Calculated properties

Calculations on GdGaO₃ [Pm3̄m] with DFT-PBEsol yield a cell volume V (Z = 1) of 55.20 Å³ and a volume per atom of 11.04 Å³.